Compound, Symmetry, Method, Remark, Result
rhombohedral Sb3S4, No. 166, r2SCAN+D3(BJ), -, volume of the unit cell (hexagonal axes) 507.5 Å³; number of atoms in the cell 21; volume per atom 24.17 Å³
Hg5SeTe4, R3m, GGA-PBEsol, -, volume of the unit cell (hexagonal axes) 1007 Å³; number of atoms in the cell 30
monoclinic SnSiGe4C6, No. 8, GGA-PBEsol, -, volume of the unit cell 296.7 Å³; number of formula units Z 2
hexagonal LuSH, No. 194, GGA-PBEsol, -, volume of the unit cell 81.56 Å³; number of atoms in the cell 6; volume per atom 13.59 Å³
ScIrSn, P-62m, r²SCAN, -, volume of the unit cell 169.1 Å³; number of formula units Z 3; volume per atom 18.79 Å³
Ir3Sn7, Im-3m, DFT-LDA, -, volume of the unit cell (40 atoms) 809.2 Å³
cubic Sr6TaSe8, No. 225, SOGGA, -, volume of the unit cell 1802 Å³; number of atoms in the cell 60
tetragonal RuMn2Al3, No. 123, r²SCAN, doubtful, volume of the unit cell 81.76 Å³; number of atoms in the cell 6
MgO, Fm-3m, GGA-PBE, -, volume of the unit cell (8 atoms) 76.77 Å³; volume per atom 9.596 Å³
monoclinic Re2W3S5Se5, No. 8, PBE+D3(BJ), -, volume of the unit cell 563.0 Å³; number of atoms in the cell 30
K2LaBiSe4, P2/m, r2SCAN+rVV10, -, volume of the unit cell (Z = 1) 247.3 Å³
monoclinic manganese(IV) selenite, No. 14, r2SCAN+U+rVV10, -, volume of the unit cell 243.5 Å³; number of atoms in the cell 18
rhombohedral AgPb3SbTe5, No. 160, r2SCAN+rVV10, -, "volume of the unit cell (hexagonal axes, 30 atoms) 951.0 Å³; volume per atom 31.70 Å³"
rhombohedral Zr3Co4Sn, No. 166, r²SCAN, -, "volume of the unit cell (hexagonal axes, Z = 3) 384.7 Å³"
GePN3, Cc, r²SCAN, -, volume of the unit cell 239.8 Å³; number of atoms in the cell 20; volume per atom 11.99 Å³
rhombohedral Ga5NP4, No. 160, HSE, -, "volume of the unit cell (hexagonal axes, Z = 3) 555.8 Å³"
orthorhombic CdHg2S2Se, No. 36, PET-OMAD-S (machine-learned potential), -, volume of the unit cell (Z = 4) 628.9 Å³
tetragonal La5Pd2Ge, No. 140, r²SCAN, -, volume of the unit cell (32 atoms) 904.0 Å³
Cu6SnWS8, F-43m, r²SCAN, -, volume of the unit cell (Z = 4) 1262 Å³
cubic thallium monochloride, No. 221, "MACE-MPA-0 (a learned potential that was trained on PBE), at its own relaxed structure and not DFT's", -, volume of the unit cell 59.00 Å³; number of atoms in the cell 2
rhombohedral Y2ScAlN4, No. 160, GGA-PBE, -, volume of the unit cell (hexagonal axes) 296.6 Å³; number of formula units Z 3
orthorhombic RuCo5Cu2, No. 71, r²SCAN, -, volume of the unit cell 186.0 Å³; number of formula units Z 2
cubic Cs2AgScCl6, No. 225, r2SCAN+rVV10, -, volume of the unit cell (Z = 4) 1117 Å³
tetragonal BaCa3Zn2, No. 99, HISS, -, volume of the unit cell 208.4 Å³; number of formula units Z 1